With r2SCAN, we obtain for Bi6TaO12 (R-3) a plasma energy ħω_p of 1.46 eV, an rms band velocity at the Fermi level of 1.51 ×10⁵ m/s, a ρ·λ of 40.0 ×10⁻¹⁶ Ω m², an ω_p,min of 0.92 eV, an ω_p,max of 1.66 eV and a resistivity scaling figure of merit ρλ for the best axis of 32.1 ×10⁻¹⁶ Ω m².

Calculations on NaCdCrCl6 (P-31c) with r2SCAN+U+rVV10 shifted to the HSE06 gap yield a refractive index for 589 nm light polarised normal to the c axis of 1.88 and a refractive index n_c at 589 nm of 1.85.

Calculations on a Br vacancy defect in ZnBr2 (I41/acd) (32g (0.01, -0.0, 0.88)) with DD-RSH-CAM yield a (+/-) defect level above the top of the valence band of 3.95 eV and a (+/-) defect level below the bottom of the conduction band of 2.21 eV.

With r2SCAN, we obtain for NiRu3Rh2 (P-1) a magnetization M of 0.12 μB/atom.

Calculations on Sc2VMoC4 (P-6m2) with r2SCAN yield a shear modulus G of 153 GPa and a modulus of elasticity of 375 GPa.

With PBEsol, we obtain for K2HgSiSe4 (I-42m) (under uniaxial strain of -1.2% in the [001] direction) a lowest zone-center optical phonon frequency (negative if imaginary) of 35.94 cm^-1, an average ε_∞ of 6.014, a directionally averaged long-wavelength refractive index of 2.452 and a birefringence (n_e − n_o) of 0.475.

Calculations on CeScBr6 (P-31m) with r2SCAN+rVV10 yield a Ce magnetic moment of 1.00 μB.

Calculations on Cr2MnGeN (I4/mcm) with r2SCAN yield an unscreened intraband plasma energy of 3.96 eV, an unscreened plasma energy (minimum over polarisation directions) of 3.45 eV, a lowest plasmon energy of 16.58 eV, a solar-weighted absorptance of an optically thick sample of 47 %, a luminous transmittance of a 10 nm thick film of 25 % and a hyperbolic window width of 0.00 eV.

With r2SCAN, we obtain for ScNbRh2Bi2 (Pmn21) an avg. Bader vol. (Sc) of 11.9 Å³, an avg. Bader vol. (Nb) of 16.2 Å³, an avg. Bader vol. (Rh) of 22.2 Å³ and an avg. Bader vol. (Bi) of 27.4 Å³.

Calculations on WO(P2O7) (C2/m) (at 300 K) with r2SCAN+rVV10 yield a cubic anharmonicity of the forces at classical thermal amplitudes as a percentage of the harmonic term of 13, a percentage contribution of four-phonon processes to the scattering of heat-carrying phonons of 21 and a percentage of κ_lat carried by phonon coherences of 7.

Calculations on YScZn4 (P6/mmm) with r2SCAN yield a Fermi-level density of states of 0.48 per eV per atom.

Calculations on a (0 1 0)-oriented surface of LiGaS2 (Pna21) (atoms: as cut) with r2SCAN+rVV10 yield a surface semi-local DFT ionization potential (IP) of 6.12 eV and a surface semi-local DFT electron affinity (EA) of 2.45 eV.

With rVV10, we obtain for TlSnGaF6 (P3) (remark: without LO-TO splitting) a maximum zone-center phonon frequency (no LO-TO splitting) of 496 cm^-1.

With r2SCAN, we obtain for LaAl8 (I4/mmm) an ε_2^inter(3 eV) of 14 and an ε_2^inter(5 eV) of 3.8.

Calculations on MnH2Cl4 (C2/m) with r2SCAN+U+rVV10 yield a magnetization M of 0.00 μB/atom.

With r2SCAN, we obtain for Ta6ReTc (I4/mmm) a bulk resistivity times mean free path along the axis where the product is largest of 12.5 ×10⁻¹⁶ Ω m².